Computed values

GW (G0W0@r2SCAN) gives MoCuF6 (space group P-1) a magnitude of the valence-band-edge exchange splitting of 1.30 eV, a magnitude of the conduction-band-edge exchange splitting of 0.96 eV, a Z factor at the valence band edge of 0.56 and a CBM quasiparticle weight Z of 0.54.